First-principles data

According to r2SCAN+rVV10 shifted to the HSE06 gap, orthorhombic CuCs₂P (Cmcm) has a calculated onset above band gap of 0.26 eV, an onset of direct absorption at 10 per μm of 2.21 eV, a direct absorption at 589 nm of 4.5 per μm and an efficiency of an ideal solar cell 0.5 μm thick by direct absorption of 21.6 %. At the HSE level, monoclinic C₅H₆NO₇V₃ (P2₁) shows a sizes of the largest moments within atomic spheres (V) of 0.67 μB. At the HSE level, tetragonal Co₂La₃O₇ (I4/mmm) (remark: doubtful: it includes the strain energy of another functional's geometry) shows a formation energy of -2.7 eV per atom. According to r²SCAN, CaAuAs (P-6m2) (+1.2% uniaxial strain along [1-100]) has a mean transverse strain of -0.400 %. At the r²SCAN level, orthorhombic Ti₂PtBa₄O₁₀ (Cmce) (T/K = 600) shows a frequency below which heat is carried in 100 nm grains (50%) of 65 cm-1 and a frequency below which heat is carried in 100 nm grains (90%) of 460 cm-1. At the BLYP level, rhombohedral InKCs₂Cl₆ (R3̄) shows a volume of 37 Å³ per atom. According to HSE, (NH4)3Ta2(NH)3Cl7 (Cmcm) has a calculated band gap of 3.3 eV. According to HSE, monoclinic In₃BiS₆ (P2₁/m) has a calculated least direct gap of 2.77 eV, a density of 4.47 g/cm³ and an energy above competing phases of 24 meV/atom.